According to r²SCAN+rVV10, Y2Fe (I4/mmm) has an interband ε2 at 3 eV of 9.1 and an interband ε2 at 5 eV of 5.8.

According to r2SCAN, BaZn2Sn2 (I4/mmm, #139) has an interband ε2 at 0.5 eV of 21, an interband ε2 at 0.75 eV of 17, an interband ε2 at 1 eV of 18, an interband ε2 at 1.25 eV of 24, an interband ε2 at 1.5 eV of 28 and an interband ε2 at 2 eV of 24.